## B2 Co8 Ni1 Si4 (space group I-42m)
optB88-vdW results
density of electronic states g(E) within roughly 0.4 eV on either side of the Fermi level: 0.833 states/eV per atom

## C30H30Er2N2O16 (space group P-1)
r²SCAN+rVV10 results
formation energy per atom: -0.67 eV/atom

## cesium copper zinc sulfide (CsCuZnS2) (space group Cmme)
r²SCAN+rVV10 results
S-site Vzz: 2.01 ×10²¹ V/m²
(Vxx − Vyy)/Vzz at the S site: 0.61
magnitude of e²qQ/h at the S site: 3.37 MHz
highest NQR transition frequency for S: 1.79 MHz

## K4Co(PO4)2 (space group C2/m)
r²SCAN+U results
hole mass 3° off the c-axis: 3.2 mₑ
b-axis hole mass mh,b: 6.5 mₑ
mh* (3° from a*): 26 mₑ

## bismuth zirconium sulfide (BiZrS2) (space group C2/c)
r2SCAN results
ε″ (interband, 0.5 eV): 23
ε″ (interband, 0.75 eV): 26
ε″ (interband, 1 eV): 13
ε″ (interband, 1.25 eV): 10
ε″ (interband, 1.5 eV): 6.8
ε″ (interband, 2 eV): 6.8

## cobalt indium oxide (Co3In2O8) (space group C2/m)
r²SCAN+U results
elastic modulus c46: -4.9 GPa

## double perovskite lanthanum zinc titanate (010) surface, top layer O, then O and La, from the bulk band edges
r2SCAN results
valence band maximum below the vacuum level: 6.09 eV

## At1 La1 Li2 O6 (space group R-3)
r2SCAN results
closest Li–O contact distance: 1.97 angstrom
closest At–O contact distance: 1.99 angstrom
closest La–O contact distance: 2.43 angstrom

## Cs2 H4 O20 P6 U3 (space group C2/m)
HSE06 results
max abs(m) in U atomic spheres: 1.71 Bohr magnetons

## strontium nickel copper arsenide (Sr2Ni3CuAs4) (space group P-4m2)
r2SCAN results
remark: metallic, and in good metals electrons carry most of the heat
ratio of bulk modulus to shear modulus: 1.97
longitudinal wave velocity: 4.87 km/s
transverse speed of sound: 2.68 km/s
average sound velocity: 2.98 km/s
T_Debye: 342 K
minimum lattice thermal conductivity: 0.84 W/mK

## K1 Nb1 O9 Si3 (space group P-6c2)
G0W0 with spin-orbit coupling results
calculated band gap: 6.38 eV

## zirconium niobium boride (ZrNbB3) (space group Cmcm)
r2SCAN results
ρ × λ (worst axis): 25.4 ×10⁻¹⁶ Ω m²